DFT results

DFT-HSE06 predicts that NaZr2PTe2 (R-3m) has a cell volume V (hexagonal axes) of 432.5 Å³ and a number of formula units Z of 3.
Stillinger-Weber (force field) predicts that HgZnS₂ (P3m1) has a cell volume V (12 atoms) of 268.0 Å³.
SevenNet-0 (machine-learned potential) gives LaSeF (P6₃mc) a cell volume V (Z = 2) of 151.4 Å³.
PBE+D3(BJ) predicts that SnMoS₄ (P-6m2) has a cell volume V (6 atoms) of 116.6 Å³ and a volume per atom of 19.43 Å³.
DFT-r2SCAN predicts that Au14GaSb (Amm2) has a cell volume V (32 atoms) of 583.0 Å³.
SevenNet-l3i5 (machine-learned potential) gives BaB6 (Pm-3m) a cell volume V (Z = 1) of 78.31 Å³ and a volume per atom of 11.19 Å³.
r2SCAN+rVV10 gives RbRuF₆ (R-3) a cell volume V (hexagonal axes, Z = 3) of 357.6 Å³.
DFT-r2SCAN gives B1 CaS a cell volume V (Z = 4) of 185.6 Å³ and a volume per atom of 23.20 Å³.
DFT-PBE gives Nb₄FeSi (P4/mcc) a cell volume V of 193.6 Å³ and a number of atoms in the cell of 12.
DFT-r2SCAN gives Mg₂Pb (P-3m1) a cell volume V (3 atoms) of 75.50 Å³ and a volume per atom of 25.17 Å³.
DFT-r2SCAN predicts that MnFe3 (P4/mmm) has a cell volume V (8 atoms) of 97.20 Å³.
DFT-PBE predicts that Li₂HfN₂ (P-3m1) has a cell volume V of 50.46 Å³ and a number of formula units Z of 1.
DFT-r2SCAN gives LaSbSiO₆ (P2₁/m) a cell volume V (18 atoms) of 242.1 Å³.
r2SCAN+D3(BJ)-ATM predicts that Cd₂HgO₃ (R-3m) has a cell volume V (hexagonal axes, 18 atoms) of 269.3 Å³.
DFT-r2SCAN predicts that Ti₂Ge₃O₁₀ (Pmn2₁) has a cell volume V (Z = 2) of 292.2 Å³.
r2SCAN+rVV10 predicts that Sr₂MgPb₃ (Cm) has a cell volume V of 382.6 Å³ and a number of atoms in the cell of 12.